With PBEsol, we obtain for silver technetium oxide (AgTcO<sub>4</sub>) (Pmn2<sub>1</sub>) an energy of formation of -1.09 eV/atom.
Calculations on niobium tantalum carbide (NbTa<sub>2</sub>C<sub>3</sub>) (P-3m1) with r²SCAN yield an energy of formation of -0.73 eV/atom.
Calculations on LaTh<sub>3</sub> intermetallic (Pm-3m) with r²SCAN yield an energy of formation of 0.04 eV/atom.
With r2SCAN+rVV10, we obtain for calcium dysprosium scandium selenide (CaDyScSe<sub>4</sub>) (P2/m) an energy of formation of -2.14 eV/atom.
Calculations on CsNaCo4As4 (Amm2) with r²SCAN yield an energy of formation of -0.33 eV/atom.
With vdW-DF-cx, we obtain for hafnium titanium nitride (HfTiN<sub>2</sub>) (R-3m) (remark: doubtful: it includes the strain energy of another functional's geometry) an energy of formation of -2.16 eV/atom.
Calculations on CaAu<sub>2</sub>Al intermetallic (P6<sub>3</sub>/mmc) with r2SCAN+rVV10 yield an energy of formation of -0.68 eV/atom.
With PBEsol, we obtain for Li<sub>3</sub>Ge<sub>2</sub>Cl<sub>7</sub> (P1) an energy of formation of -1.35 eV/atom.
Calculations on yttrium scandium arsenide (Y<sub>2</sub>ScAs<sub>2</sub>) (P4/mbm) with r²SCAN yield an energy of formation of -1.37 eV/atom.
Calculations on Sr<sub>2</sub>MnSbO<sub>6</sub> (I4/mmm) with r²SCAN yield an energy of formation of -2.47 eV/atom.
With PET-OMAD-S (machine-learned potential), we obtain for lithium zinc cadmium arsenide (Li<sub>4</sub>ZnCd<sub>3</sub>As<sub>4</sub>) (P-43m) an energy of formation of -0.47 eV/atom.
With HSE06, we obtain for La<sub>4</sub>N<sub>2</sub>Te<sub>3</sub> (Pnnm) an energy of formation of -1.75 eV/atom.
With PBEsol, we obtain for B4PN3 (Cm) an energy of formation of -0.66 eV/atom.
Calculations on PbSO<sub>4</sub> (Pmn2<sub>1</sub>) with r2SCAN+rVV10 yield an energy of formation of -1.62 eV/atom. Measurements on PbSO4 (II) find a formation enthalpy of -219.5 kcal/mol (298 K).
With r2SCAN+rVV10, we obtain for cobalt scandium oxide (CoSc<sub>3</sub>O<sub>6</sub>) (R3) an energy of formation of -3.19 eV/atom.
With r²SCAN, we obtain for cesium niobium tin antimonide (CsNb<sub>3</sub>SnSb<sub>4</sub>) (P6/mmm) an energy of formation of -0.38 eV/atom.
Calculations on CaNiBN (P4/nmm) with PBE yield an energy of formation of -0.89 eV/atom.
With r2SCAN+rVV10, we obtain for SeBr<sub>2</sub> (Fdd2) an energy of formation of -0.03 eV/atom.
Calculations on KAl(CO<sub>3</sub>)<sub>2</sub> (R-3m) with r2SCAN+rVV10 yield an energy of formation of -2.10 eV/atom.
Calculations on SrCd2Ge2 (I4/mmm) with PET-OMAD-S (machine-learned potential) yield an energy of formation of -0.34 eV/atom.
With r²SCAN, we obtain for SrCuSn2Ge (I4mm) an energy of formation of -0.33 eV/atom.
With PBE, we obtain for BeSTe<sub>4</sub> (I-4) (remark: doubtful: it includes the strain energy of another functional's geometry) an energy of formation of 0.12 eV/atom.
Calculations on sodium palladium sulfide (Na<sub>2</sub>PdS<sub>2</sub>) (Cmc2<sub>1</sub>) with HSE06 yield an energy of formation of -0.98 eV/atom.
With r²SCAN, we obtain for CuIr<sub>3</sub> intermetallic (Pm-3m) an energy of formation of 0.21 eV/atom.
Calculations on YOs2Si2 (I4/mmm) with r²SCAN yield an energy of formation of -0.78 eV/atom.
Calculations on RbGeCl<sub>3</sub> (R3m) with r2SCAN+rVV10 yield an energy of formation of -1.53 eV/atom.
Calculations on LiLu3O5 (P-1) with r²SCAN yield an energy of formation of -3.50 eV/atom.
With PET-OMAD-S (machine-learned potential), we obtain for hafnium zirconium nitride (Hf<sub>3</sub>ZrN<sub>4</sub>) (Pm-3m) an energy of formation of -1.95 eV/atom.
With r²SCAN, we obtain for Zr<sub>6</sub>FeAl<sub>2</sub> intermetallic (P-62m) (non-spin-polarized) an energy of formation of -0.26 eV/atom.
Calculations on Ca<sub>3</sub>BC<sub>2</sub> (P4/mmm) with r²SCAN yield an energy of formation of -0.11 eV/atom.
Calculations on tantalum niobium sulfide (Ta<sub>7</sub>NbS<sub>2</sub>) (P4/nmm) with r2SCAN+rVV10 yield an energy of formation of -0.45 eV/atom.
Calculations on BaYbSbH (P4/nmm) with r2SCAN+rVV10 yield an energy of formation of -1.07 eV/atom.